First-principles data

When Li3SbS3 (No. 33) is calculated with DFT (r2SCAN), the vibrational entropy (50 K) is 19.6 J/(mol K), the vibrational entropy (100 K) is 59.5 J/(mol K), the vibrational entropy (200 K) is 136.5 J/(mol K), the vibrational entropy (298 K) is 194.6 J/(mol K), the vibrational entropy (600 K) is 309.4 J/(mol K) and the vibrational entropy (1000 K) is 396.9 J/(mol K).
We ran r²SCAN+rVV10 on amorphous Hf45Al26Zr22Ti7 oxide (remark: a learned potential made the glass) and found that its vibrational entropy at 300 K is 2.16 k_B per atom and its zero-point energy is 73.7 meV/atom.
We ran DFT (r2SCAN) on La5Pt3Cu2Al15 (No. 107) and found that its energy above hull is 0.0 meV/atom, its cohesive energy is 4.69 eV/atom, its states at Fermi level is 0.42 per eV per atom, its unenhanced Sommerfeld coefficient is 24.8 mJ/(mol K²), its density is 5.99 g/cm³ and its formation energy with spin-orbit coupling is -0.756 eV/atom.
We ran DFT (r2SCAN) on TiRhCuZn (No. 119) and found that its energy above hull is 68 meV/atom, its cohesive energy is 4.33 eV/atom, its states at Fermi level is 0.28 per eV per atom, its unenhanced Sommerfeld coefficient is 2.64 mJ/(mol K²) and its density is 8.60 g/cm³.
We ran DFT (r2SCAN) on MnCo3Ge2 (No. 164) and found that its energy above hull is 52 meV/atom, its cohesive energy is 4.36 eV/atom, its states at Fermi level is 0.30 per eV per atom, its unenhanced Sommerfeld coefficient is 4.32 mJ/(mol K²) and its density is 8.89 g/cm³.
When MnSiN2 (No. 33) is calculated with DFT (r2SCAN), the vibrational entropy (50 K) is 2.0 J/(mol K), the vibrational entropy (100 K) is 11.2 J/(mol K), the vibrational entropy (200 K) is 34.0 J/(mol K), the vibrational entropy (298 K) is 56.0 J/(mol K), the vibrational entropy (600 K) is 110.0 J/(mol K) and the vibrational entropy (1000 K) is 156.4 J/(mol K).
We ran PBEsol+DMFT on RuIn2 (No. 70) and found that its electronic heat capacity coefficient γ is 0.597 mJ/(mol K²).
We ran DFT (r2SCAN) on Ag15InSn4 (No. 123) and found that its energy above hull is 40 meV/atom, its cohesive energy is 2.90 eV/atom, its states at Fermi level is 0.31 per eV per atom, its unenhanced Sommerfeld coefficient is 14.6 mJ/(mol K²), its density is 9.77 g/cm³ and its formation energy with spin-orbit coupling is 0.029 eV/atom.